Task: estimate the SevenNet-0 (machine-learned potential) result for intermetallic HfFe5 [No. 65] (remark: doubtful: it relaxed to a cell whose proportions differ from the given one's by over 8%).
Answer: lowest optical phonon frequency at Γ (imaginary shown as negative) -56.48 cm-1